Crystal & Functional & Shortest interatomic distance across the interface [angstrom] & Interfacial dipole [eV] \\
\hline
Al (100) [Fm$\bar{3}$m]/BeTe (100) [F$\bar{4}$3m] interface, fit 2 & r2SCAN+rVV10 & 2.53 & -0.765 \\